[PBEsol] Cu2SiSe3 (space group Cc), temperature: 300: κ_L in the highest-conductivity direction (BTE, PBEsol, 300 K) = 4.42 W/(m·K), average lattice thermal conductivity of the isotopically pure crystal at 300 K (BTE, PBEsol) = 4.31 W/(m·K), 4ph share of the total scattering rate of heat-carrying phonons in a PBEsol phonon BTE calculation at 300 K = 16.3 %, Λ_50 (PBEsol phonon BTE, 300 K) = 149.2 nm, lattice thermal conductivity along the a axis at 300 K from the Boltzmann transport equation with the PBEsol functional = 4.12 W/(m·K), BTE-calculated LTC parallel to the b axis at 300 K using the PBEsol functional = 4.37 W/(m·K)